DFT results

Within r²SCAN, Pt2USi2 (C2/m, #12) is found to have a free-carrier plasma frequency of 2.57 eV, a root-mean-square Fermi velocity of 3.03 ×10⁵ m/s, a ρ·λ of 25.0 ×10⁻¹⁶ Ω m², a smallest intraband plasma frequency of 1.96 eV, a Drude plasma energy (maximum over directions) of 3.16 eV and a figure of merit ρλ along the optimal transport axis of 17.4 ×10⁻¹⁶ Ω m².
Co3LaSi2 (P6/mmm, #191) was studied in r²SCAN, where its free-carrier plasma frequency equals 4.10 eV, its root-mean-square Fermi velocity equals 5.47 ×10⁵ m/s, its ρ·λ equals 16.4 ×10⁻¹⁶ Ω m², its smallest intraband plasma frequency equals 2.49 eV, its Drude plasma energy (maximum over directions) equals 6.17 eV and its figure of merit ρλ along the optimal transport axis equals 7.64 ×10⁻¹⁶ Ω m².
Eu4MgTi3O12 (P-1) was studied in r²SCAN, where its free-carrier plasma frequency equals 0.41 eV, its root-mean-square Fermi velocity equals 0.23 ×10⁵ m/s, its ρ·λ equals 72.0 ×10⁻¹⁶ Ω m², its smallest intraband plasma frequency equals 0.25 eV, its Drude plasma energy (maximum over directions) equals 0.54 eV and its figure of merit ρλ along the optimal transport axis equals 42.7 ×10⁻¹⁶ Ω m².
Within r²SCAN, MnPd3Ag (P21/m) is found to have a free-carrier plasma frequency of 3.93 eV, a root-mean-square Fermi velocity of 5.09 ×10⁵ m/s, a ρ·λ of 17.9 ×10⁻¹⁶ Ω m², a smallest intraband plasma frequency of 3.48 eV, a Drude plasma energy (maximum over directions) of 4.38 eV and a figure of merit ρλ along the optimal transport axis of 16.1 ×10⁻¹⁶ Ω m².
Within r²SCAN, TaPd6Pt (I4/mmm) is found to have a free-carrier plasma frequency of 3.71 eV, a root-mean-square Fermi velocity of 4.64 ×10⁵ m/s, a ρ·λ of 18.1 ×10⁻¹⁶ Ω m², a smallest intraband plasma frequency of 3.38 eV, a Drude plasma energy (maximum over directions) of 3.86 eV and a figure of merit ρλ along the optimal transport axis of 16.7 ×10⁻¹⁶ Ω m².
Within r2SCAN+rVV10, Bi4Pd4Ba3 (Immm, #71) is found to have a free-carrier plasma frequency of 2.93 eV, a root-mean-square Fermi velocity of 4.61 ×10⁵ m/s, a ρ·λ of 27.6 ×10⁻¹⁶ Ω m², a smallest intraband plasma frequency of 1.89 eV, a Drude plasma energy (maximum over directions) of 3.53 eV and a figure of merit ρλ along the optimal transport axis of 20.3 ×10⁻¹⁶ Ω m².
MnLaSb2 (P4/nmm, #129) was studied in r2SCAN+rVV10, where its free-carrier plasma frequency equals 3.38 eV, its root-mean-square Fermi velocity equals 8.74 ×10⁵ m/s, its ρ·λ equals 42.0 ×10⁻¹⁶ Ω m², its smallest intraband plasma frequency equals 0.80 eV, its Drude plasma energy (maximum over directions) equals 4.11 eV and its figure of merit ρλ along the optimal transport axis equals 28.8 ×10⁻¹⁶ Ω m².
Within r²SCAN, Ta4Nb5Pd2 (P-1) is found to have a free-carrier plasma frequency of 3.53 eV, a root-mean-square Fermi velocity of 3.20 ×10⁵ m/s, a ρ·λ of 13.8 ×10⁻¹⁶ Ω m², a smallest intraband plasma frequency of 3.08 eV, a Drude plasma energy (maximum over directions) of 4.08 eV and a figure of merit ρλ along the optimal transport axis of 10.7 ×10⁻¹⁶ Ω m².
Within r²SCAN, Au2CoSc5 (Pbam, #55) is found to have a free-carrier plasma frequency of 2.19 eV, a root-mean-square Fermi velocity of 2.53 ×10⁵ m/s, a ρ·λ of 29.5 ×10⁻¹⁶ Ω m², a smallest intraband plasma frequency of 1.58 eV, a Drude plasma energy (maximum over directions) of 2.70 eV and a figure of merit ρλ along the optimal transport axis of 25.7 ×10⁻¹⁶ Ω m².
Ba2Pt3CuGe4 (P-4m2) was studied in r²SCAN, where its free-carrier plasma frequency equals 4.30 eV, its root-mean-square Fermi velocity equals 5.37 ×10⁵ m/s, its ρ·λ equals 15.3 ×10⁻¹⁶ Ω m², its smallest intraband plasma frequency equals 3.25 eV, its Drude plasma energy (maximum over directions) equals 4.74 eV and its figure of merit ρλ along the optimal transport axis equals 12.3 ×10⁻¹⁶ Ω m².
Cu3Ni2 (R-3m, #166) was studied in r²SCAN, where its free-carrier plasma frequency equals 6.24 eV, its root-mean-square Fermi velocity equals 5.57 ×10⁵ m/s, its ρ·λ equals 7.51 ×10⁻¹⁶ Ω m², its smallest intraband plasma frequency equals 5.72 eV, its Drude plasma energy (maximum over directions) equals 6.48 eV and its figure of merit ρλ along the optimal transport axis equals 6.71 ×10⁻¹⁶ Ω m².
Al3V12C8 (P6_3/mcm, #193) was studied in r²SCAN, where its free-carrier plasma frequency equals 2.74 eV, its root-mean-square Fermi velocity equals 2.60 ×10⁵ m/s, its ρ·λ equals 18.7 ×10⁻¹⁶ Ω m², its smallest intraband plasma frequency equals 1.12 eV, its Drude plasma energy (maximum over directions) equals 3.26 eV and its figure of merit ρλ along the optimal transport axis equals 13.5 ×10⁻¹⁶ Ω m².
Within r2SCAN+rVV10, MoTa2Te6 (C2/m, #12) is found to have a free-carrier plasma frequency of 1.43 eV, a root-mean-square Fermi velocity of 2.79 ×10⁵ m/s, a ρ·λ of 72.4 ×10⁻¹⁶ Ω m², a smallest intraband plasma frequency of 0.86 eV, a Drude plasma energy (maximum over directions) of 2.01 eV and a figure of merit ρλ along the optimal transport axis of 39.8 ×10⁻¹⁶ Ω m².
Within r2SCAN+rVV10, InGeTe3 (P2_1/m, #11) is found to have a free-carrier plasma frequency of 2.25 eV, a root-mean-square Fermi velocity of 4.53 ×10⁵ m/s, a ρ·λ of 50.4 ×10⁻¹⁶ Ω m², a smallest intraband plasma frequency of 1.53 eV, a Drude plasma energy (maximum over directions) of 2.92 eV and a figure of merit ρλ along the optimal transport axis of 37.6 ×10⁻¹⁶ Ω m².
Zr2PbO2 (I4/mmm, #139) was studied in r²SCAN, where its free-carrier plasma frequency equals 4.06 eV, its root-mean-square Fermi velocity equals 4.63 ×10⁵ m/s, its ρ·λ equals 15.3 ×10⁻¹⁶ Ω m², its smallest intraband plasma frequency equals 1.48 eV, its Drude plasma energy (maximum over directions) equals 4.86 eV and its figure of merit ρλ along the optimal transport axis equals 10.8 ×10⁻¹⁶ Ω m².
Within r²SCAN, In3CuPd4 (P4/mmm, #123) is found to have a free-carrier plasma frequency of 6.62 eV, a root-mean-square Fermi velocity of 9.31 ×10⁵ m/s, a ρ·λ of 10.8 ×10⁻¹⁶ Ω m², a smallest intraband plasma frequency of 5.99 eV, a Drude plasma energy (maximum over directions) of 6.91 eV and a figure of merit ρλ along the optimal transport axis of 9.65 ×10⁻¹⁶ Ω m².
Within r²SCAN, La2NS (R-3m, #166) is found to have a free-carrier plasma frequency of 3.92 eV, a root-mean-square Fermi velocity of 5.69 ×10⁵ m/s, a ρ·λ of 19.0 ×10⁻¹⁶ Ω m², a smallest intraband plasma frequency of 3.70 eV, a Drude plasma energy (maximum over directions) of 4.03 eV and a figure of merit ρλ along the optimal transport axis of 18.4 ×10⁻¹⁶ Ω m².
Within r²SCAN, Sr2RhAuC (P4/mmm) is found to have a free-carrier plasma frequency of 4.37 eV, a root-mean-square Fermi velocity of 7.40 ×10⁵ m/s, a ρ·λ of 19.6 ×10⁻¹⁶ Ω m², a smallest intraband plasma frequency of 2.25 eV, a Drude plasma energy (maximum over directions) of 6.86 eV and a figure of merit ρλ along the optimal transport axis of 8.11 ×10⁻¹⁶ Ω m².
AuRhV6 (Pm-3, #200) was studied in r²SCAN, where its free-carrier plasma frequency equals 2.48 eV, its root-mean-square Fermi velocity equals 1.73 ×10⁵ m/s and its ρ·λ equals 15.4 ×10⁻¹⁶ Ω m².
Within r²SCAN, Mg2Pd3In3 (P63/mcm) is found to have a free-carrier plasma frequency of 4.65 eV, a root-mean-square Fermi velocity of 8.81 ×10⁵ m/s, a ρ·λ of 21.1 ×10⁻¹⁶ Ω m², a smallest intraband plasma frequency of 4.63 eV, a Drude plasma energy (maximum over directions) of 4.70 eV and a figure of merit ρλ along the optimal transport axis of 18.8 ×10⁻¹⁶ Ω m².
Pt5Pd4Mg4 (I4/m, #87) was studied in r²SCAN, where its free-carrier plasma frequency equals 3.86 eV, its root-mean-square Fermi velocity equals 4.20 ×10⁵ m/s, its ρ·λ equals 15.1 ×10⁻¹⁶ Ω m², its smallest intraband plasma frequency equals 3.74 eV, its Drude plasma energy (maximum over directions) equals 3.92 eV and its figure of merit ρλ along the optimal transport axis equals 14.7 ×10⁻¹⁶ Ω m².
Within r²SCAN, Sn5Mg4 (I4/mmm, #139) is found to have a free-carrier plasma frequency of 6.59 eV, a root-mean-square Fermi velocity of 9.30 ×10⁵ m/s, a ρ·λ of 11.3 ×10⁻¹⁶ Ω m², a smallest intraband plasma frequency of 5.99 eV, a Drude plasma energy (maximum over directions) of 6.86 eV and a figure of merit ρλ along the optimal transport axis of 10.8 ×10⁻¹⁶ Ω m².
Within r2SCAN+rVV10, La6Bi2Sb3Se (C2/m) is found to have a free-carrier plasma frequency of 2.59 eV, a root-mean-square Fermi velocity of 6.24 ×10⁵ m/s, a ρ·λ of 47.0 ×10⁻¹⁶ Ω m², a smallest intraband plasma frequency of 2.28 eV, a Drude plasma energy (maximum over directions) of 2.80 eV and a figure of merit ρλ along the optimal transport axis of 40.7 ×10⁻¹⁶ Ω m².
Within r²SCAN, Cu13Ga2 (P-1) is found to have a free-carrier plasma frequency of 7.33 eV, a root-mean-square Fermi velocity of 9.33 ×10⁵ m/s, a ρ·λ of 8.86 ×10⁻¹⁶ Ω m², a smallest intraband plasma frequency of 7.03 eV, a Drude plasma energy (maximum over directions) of 7.73 eV and a figure of merit ρλ along the optimal transport axis of 7.95 ×10⁻¹⁶ Ω m².
Within r²SCAN, Pd4Sr2GeP3 (P-4m2, #115) is found to have a free-carrier plasma frequency of 4.32 eV, a root-mean-square Fermi velocity of 4.87 ×10⁵ m/s, a ρ·λ of 13.9 ×10⁻¹⁶ Ω m², a smallest intraband plasma frequency of 3.46 eV, a Drude plasma energy (maximum over directions) of 4.69 eV and a figure of merit ρλ along the optimal transport axis of 11.9 ×10⁻¹⁶ Ω m².
ZnRhNi14 (Amm2, #38) was studied in r²SCAN, where its free-carrier plasma frequency equals 4.88 eV, its root-mean-square Fermi velocity equals 2.94 ×10⁵ m/s, its ρ·λ equals 8.37 ×10⁻¹⁶ Ω m², its smallest intraband plasma frequency equals 4.54 eV, its Drude plasma energy (maximum over directions) equals 5.10 eV and its figure of merit ρλ along the optimal transport axis equals 7.60 ×10⁻¹⁶ Ω m².
AlZr2C MAX phase (P6_3/mmc, #194) was studied in r²SCAN, where its free-carrier plasma frequency equals 3.89 eV, its root-mean-square Fermi velocity equals 5.88 ×10⁵ m/s, its ρ·λ equals 19.5 ×10⁻¹⁶ Ω m², its smallest intraband plasma frequency equals 1.91 eV, its Drude plasma energy (maximum over directions) equals 4.57 eV and its figure of merit ρλ along the optimal transport axis equals 14.5 ×10⁻¹⁶ Ω m².
Within r²SCAN, Sn2Al3NiCa3 (P-62m, #189) is found to have a free-carrier plasma frequency of 3.30 eV, a root-mean-square Fermi velocity of 5.48 ×10⁵ m/s, a ρ·λ of 26.8 ×10⁻¹⁶ Ω m², a smallest intraband plasma frequency of 2.93 eV, a Drude plasma energy (maximum over directions) of 3.47 eV and a figure of merit ρλ along the optimal transport axis of 25.3 ×10⁻¹⁶ Ω m².
Ta2Se3S (P-6m2, #187) was studied in r2SCAN+rVV10, where its free-carrier plasma frequency equals 2.01 eV, its root-mean-square Fermi velocity equals 2.80 ×10⁵ m/s, its ρ·λ equals 37.0 ×10⁻¹⁶ Ω m², its smallest intraband plasma frequency equals 1.08 eV, its Drude plasma energy (maximum over directions) equals 2.34 eV and its figure of merit ρλ along the optimal transport axis equals 27.8 ×10⁻¹⁶ Ω m².
Within r²SCAN, SnLa2 (I4/mmm, #139) is found to have a free-carrier plasma frequency of 2.00 eV, a root-mean-square Fermi velocity of 3.35 ×10⁵ m/s, a ρ·λ of 45.0 ×10⁻¹⁶ Ω m², a smallest intraband plasma frequency of 1.78 eV, a Drude plasma energy (maximum over directions) of 2.10 eV and a figure of merit ρλ along the optimal transport axis of 42.2 ×10⁻¹⁶ Ω m².
Within r²SCAN, Rh4Sr3Ge4 (I-43m, #217) is found to have a free-carrier plasma frequency of 2.31 eV, a root-mean-square Fermi velocity of 3.07 ×10⁵ m/s and a ρ·λ of 31.7 ×10⁻¹⁶ Ω m².
Within r²SCAN, CuTi4Si4 (C2/m, #12) is found to have a free-carrier plasma frequency of 2.89 eV, a root-mean-square Fermi velocity of 3.23 ×10⁵ m/s, a ρ·λ of 20.3 ×10⁻¹⁶ Ω m², a smallest intraband plasma frequency of 2.65 eV, a Drude plasma energy (maximum over directions) of 3.09 eV and a figure of merit ρλ along the optimal transport axis of 17.8 ×10⁻¹⁶ Ω m².